crystal, symmetry, case, theory, remark, result
Ba1 Pd6 Sn4, P-6m2, -, r2SCAN meta-GGA, -, heat of formation -0.60 eV/atom
melt-quenched amorphous (ZrO2)0.726(Ta2O5)0.172(Al2O3)0.102, -, -, r2SCAN+rVV10, a learned potential made the glass, dens. 6.025 g/cm3; Young's modulus 127.804 GPa; average number of nearest neighbors per cation 6.082; mean nearest-neighbour bond distance 2.056 Å; energy of formation -3.404 eV/atom
Tm3Au3Sb4, I-43d, at 600 K, r2SCAN meta-GGA, -, cubic anharmonicity of the forces at classical thermal amplitudes as a percentage of the harmonic term 28; percentage share of four-phonon interactions in the scattering of heat-conducting phonons 10; Wigner coherence term as a percentage of total κL 21
Nb5Bi4, I4/m, -, r2SCAN meta-GGA, -, absorption cross section per unit volume of a small sphere in water from 400 to 700 nm 12 μm²/μm³; absorption cross section per unit volume of a small sphere in water from 700 to 1350 nm 4.4 μm²/μm³
ordered LiTa0.5Nb0.5O3, R3, 300 K, r2SCAN meta-GGA, -, ω at 50% κph accumulation 75 cm⁻¹; ω at 90% κph accumulation 186 cm⁻¹
Au1 Ti3, P4/mmm, -, OFR2, -, heat of formation -0.25 eV/atom
Ca2Pd5Au4, Fmmm, -, r2SCAN meta-GGA, -, resistivity–mean free path product along the worst axis 25.5 ×10⁻¹⁶ Ω m²
Br1 Cu1 Hg1 Se1, Pmma, self-trapped hole, r2SCAN+rVV10, no self-trapped carrier was found, polaron self-trapping energy 0.00 eV
Mo2C, I41/amd, -, r2SCAN meta-GGA, -, atomic volume 12.3 Å³ per atom
N6 Ti2 Zn3 Zr1, Cc, -, r2SCANh, -, computed band gap 3.22 eV
C1 Ge3, P-3m1, -, r2SCAN meta-GGA, -, heat of formation 0.57 eV/atom
C2 Sc3 Ta1, R-3m, -, r2SCAN meta-GGA, -, elastic shear modulus 63 GPa; Young's modulus 158 GPa
Au1 F5 Zn1, P-1, 300 K, r2SCAN meta-GGA, -, median speed of heat-carrying phonons along the lowest-κ direction 1.2 km s⁻¹; median heat-carrier lifetime in the least thermally conductive direction 4.9 ps
Ba1 Ca4 Sr4, I4/mmm, -, SevenNet-l3i5 (machine-learned potential), without LO-TO splitting, highest Γ-point phonon frequency 124 cm⁻¹
Hf4Pd7Ge6, Im-3m, at 2.5 GPa, DFT (PBEsol), -, computed band gap 0.00 eV
CdBeSe2, Cm, electrons, HSE06 + SOC, -, maximum S²σ/τ at 300 K 1.7 ×10¹⁰ W/(m K² s); maximum S²σ/τ at 600 K 4.6 ×10¹⁰ W/(m K² s); maximum S²σ/τ at 900 K 8.2 ×10¹⁰ W/(m K² s)